First-principles data

crystal  theory  remark  result
non-crystalline silicon germanium tungsten titanium oxide (Si₀.₄Ge₀.₂₈W₀.₂₄Ti₀.₀₈O₂.₂₄)  r2SCAN+rVV10  a learned potential made the glass  harmonic heat capacity (500 K) 0.580 J/(g K); harmonic heat capacity (600 K) 0.611 J/(g K)
amorphous B45Al32Y23 oxide  r2SCAN+rVV10  a learned potential made the glass  harmonic heat capacity (500 K) 0.851 J/(g K); harmonic heat capacity (600 K) 0.904 J/(g K)
non-crystalline lanthanum hafnium niobium oxide (La₀.₅Hf₀.₂₈Nb₀.₂₂O₁.₈₆)  r2SCAN+rVV10  a learned potential made the glass  harmonic heat capacity (100 K) 0.156 J/(g K); harmonic heat capacity (150 K) 0.223 J/(g K); harmonic heat capacity (200 K) 0.273 J/(g K); harmonic heat capacity (250 K) 0.308 J/(g K); harmonic heat capacity (300 K) 0.333 J/(g K); harmonic heat capacity (400 K) 0.365 J/(g K)
amorphous Ni56Ir28P16  r2SCAN meta-GGA  a learned potential made the glass  harmonic heat capacity (500 K) 0.264 J/(g K); harmonic heat capacity (600 K) 0.266 J/(g K)
non-crystalline SiBMgON (29 at.% Si, 9.4 at.% B, 4.3 at.% Mg, 18.9 at.% O and 38.4 at.% N)  r2SCAN+rVV10  a learned potential made the glass  harmonic heat capacity (500 K) 1.02 J/(g K); harmonic heat capacity (600 K) 1.10 J/(g K)
non-crystalline Si-P-O (cation ratio Si:P = 83:17)  r2SCAN+rVV10  a learned potential made the glass  harmonic heat capacity (100 K) 0.262 J/(g K); harmonic heat capacity (150 K) 0.409 J/(g K); harmonic heat capacity (200 K) 0.534 J/(g K); harmonic heat capacity (250 K) 0.640 J/(g K); harmonic heat capacity (300 K) 0.730 J/(g K); harmonic heat capacity (400 K) 0.869 J/(g K)
amorphous In91W9 oxide  r2SCAN+rVV10  a learned potential made the glass  harmonic heat capacity (500 K) 0.405 J/(g K); harmonic heat capacity (600 K) 0.417 J/(g K)
a-Fe-Co-Y (18 at.% Co and 13 at.% Y, balance Fe)  r2SCAN meta-GGA  a learned potential made the glass  harmonic heat capacity (100 K) 0.242 J/(g K); harmonic heat capacity (150 K) 0.316 J/(g K); harmonic heat capacity (200 K) 0.352 J/(g K); harmonic heat capacity (250 K) 0.371 J/(g K); harmonic heat capacity (300 K) 0.382 J/(g K); harmonic heat capacity (400 K) 0.394 J/(g K)
non-crystalline SiBON (28.8 at.% Si, 9.1 at.% B, 43.4 at.% O and 18.6 at.% N)  r2SCAN+rVV10  a learned potential made the glass  harmonic heat capacity (100 K) 0.235 J/(g K); harmonic heat capacity (150 K) 0.388 J/(g K); harmonic heat capacity (200 K) 0.525 J/(g K); harmonic heat capacity (250 K) 0.643 J/(g K); harmonic heat capacity (300 K) 0.745 J/(g K); harmonic heat capacity (400 K) 0.903 J/(g K)
amorphous Ge36P11Se53  r2SCAN+rVV10  a learned potential made the glass  harmonic heat capacity (500 K) 0.341 J/(g K); harmonic heat capacity (600 K) 0.343 J/(g K)
non-crystalline HfSrON (24.7 at.% Hf, 17.9 at.% Sr, 37.3 at.% O and 20.1 at.% N)  r2SCAN+rVV10  a learned potential made the glass  harmonic heat capacity (500 K) 0.332 J/(g K); harmonic heat capacity (600 K) 0.340 J/(g K)
non-crystalline HfAlON (34.2 at.% Hf, 4.2 at.% Al, 35.1 at.% O and 26.5 at.% N)  r2SCAN+rVV10  a learned potential made the glass  harmonic heat capacity (500 K) 0.308 J/(g K); harmonic heat capacity (600 K) 0.319 J/(g K)
amorphous Al75La25 oxide  r2SCAN+rVV10  a learned potential made the glass  harmonic heat capacity (500 K) 0.676 J/(g K); harmonic heat capacity (600 K) 0.706 J/(g K)
non-crystalline ZrYON (24.1 at.% Zr, 13.6 at.% Y, 49.9 at.% O and 12.5 at.% N)  r2SCAN+rVV10  a learned potential made the glass  harmonic heat capacity (500 K) 0.515 J/(g K); harmonic heat capacity (600 K) 0.530 J/(g K)
non-crystalline lanthanum hafnium bismuth oxide (La₀.₅Hf₀.₄Bi₀.₁O₁.₇)  r2SCAN+rVV10  a learned potential made the glass  harmonic heat capacity (500 K) 0.329 J/(g K); harmonic heat capacity (600 K) 0.337 J/(g K)
non-crystalline S-Ga-Ge (14 at.% Ga and 11 at.% Ge, balance S)  r2SCAN+rVV10  a learned potential made the glass  harmonic heat capacity (500 K) 0.569 J/(g K); harmonic heat capacity (600 K) 0.577 J/(g K)